Formula & Symmetry & Method & Computed bandgap [eV] \\
\hline
chalcopyrite MgSnAs$_2$ & - & an optimally tuned hybrid with spin-orbit coupling & 1.29 \\
ZrSiTe$_4$ & Cmc2$_1$ & HSE06 & 0.81 \\